{"compound": "SnSiGe", "space_group": "Cm", "method": "SevenNet-0 (machine-learned potential)", "cell volume [Å³]": 313.9, "number of formula units Z": 4, "volume per atom [Å³]": 26.16}
{"compound": "monoclinic NbPt₃Se₈", "space_group": "P2/m", "method": "PBE+D3(BJ)", "cell volume [Å³]": 249.4, "number of atoms in the cell": 12, "volume per atom [Å³]": 20.78}
{"compound": "rocksalt NbC", "space_group": "Fm3̄m", "method": "DFT-PBE", "cell volume [Å³]": 89.68, "number of atoms in the cell": 8}
{"compound": "trigonal Nb₁₀Ge₆C", "space_group": "P3̄1m", "method": "DFT-r2SCAN", "cell volume [Å³]": 271.0, "number of atoms in the cell": 17, "volume per atom [Å³]": 15.94}
{"compound": "monoclinic Sc₃HfTa₂P₆", "space_group": "C2/m", "method": "N12", "cell volume (Z = 2) [Å³]": 390.5}
{"compound": "rhombohedral Ru₃NiSi₄", "space_group": "R3", "method": "PET-OMat-S (machine-learned potential)", "cell volume (hexagonal axes) [Å³]": 305.8, "number of formula units Z": 3, "volume per atom [Å³]": 12.74}
{"compound": "tetragonal ZrNb₂N₃", "space_group": "P4/nmm", "method": "DFT-r2SCAN", "cell volume (12 atoms) [Å³]": 134.4}
{"compound": "orthorhombic Hf₃Sc₃Rh₄In₆", "space_group": "Amm2", "method": "GAM", "cell volume [Å³]": 648.7, "number of atoms in the cell": 32}
{"compound": "cubic Nb₃AlN₄", "space_group": "Pm3̄m", "method": "DFT-r2SCAN", "cell volume (Z = 1) [Å³]": 85.14}
{"compound": "Co10Ag3Pd", "space_group": "Pm", "method": "DFT-PBE", "cell volume (Z = 1) [Å³]": 179.9}
{"compound": "orthorhombic Na₄Mg₂SeS₃", "space_group": "Pmm2", "method": "DFT-r2SCAN", "cell volume [Å³]": 253.2, "number of formula units Z": 1}
{"compound": "trigonal PbGe₇", "space_group": "P3m1", "method": "DFT-PBEsol", "cell volume [Å³]": 199.2, "number of atoms in the cell": 8}
{"compound": "Cd4Zn3S5Te2", "space_group": "R3m", "method": "DFT-r2SCAN", "cell volume (hexagonal axes, 42 atoms) [Å³]": 1063, "volume per atom [Å³]": 25.30}
{"compound": "orthorhombic Ta₄Pd", "space_group": "Fmmm", "method": "PET-OMAD-S (machine-learned potential)", "cell volume [Å³]": 339.7, "number of formula units Z": 4, "volume per atom [Å³]": 16.98}
{"compound": "tetragonal HfZr₂Rh", "space_group": "P4/mmm", "method": "DFT-r2SCAN", "cell volume [Å³]": 80.07, "number of atoms in the cell": 4, "volume per atom [Å³]": 20.02}
{"compound": "cubic CaCd₃F₈", "space_group": "Pm3̄m", "method": "BEEF-vdW", "cell volume [Å³]": 170.5, "number of formula units Z": 1, "volume per atom [Å³]": 14.21}
{"compound": "ThCoSi3", "space_group": "I4mm", "method": "DFT-r2SCAN", "cell volume [Å³]": 163.2, "number of formula units Z": 2}
{"compound": "cubic PtFe", "space_group": "Pm3̄m", "method": "r²SCAN+rVV10", "remark": "not the ground state", "cell volume (Z = 1) [Å³]": 28.16}
{"compound": "Cs2Mn2O3N", "space_group": "R3", "method": "r²SCAN+rVV10", "cell volume (hexagonal axes, 24 atoms) [Å³]": 428.2}
{"compound": "orthorhombic Sr₂Pt₂Cu", "space_group": "Immm", "method": "DFT-r2SCAN", "cell volume [Å³]": 227.1, "number of atoms in the cell": 10}
{"compound": "orthorhombic V₂O₃F", "space_group": "Cmcm", "method": "r²SCAN+U+rVV10", "cell volume [Å³]": 252.7, "number of atoms in the cell": 24, "volume per atom [Å³]": 10.53}
{"compound": "ilmenite-type LiAsO₃", "space_group": "R3̄", "method": "optB86b-vdW", "cell volume (hexagonal axes) [Å³]": 289.5, "number of atoms in the cell": 30}
{"compound": "tetragonal Pb₄SbBiO", "space_group": "I4mm", "method": "DFT-HSE06", "cell volume (14 atoms) [Å³]": 407.2}
{"compound": "C2I4O2Pt2", "space_group": "C2/c", "method": "PET-OMat-S+D3(BJ) (machine-learned potential)", "cell volume (40 atoms) [Å³]": 1110}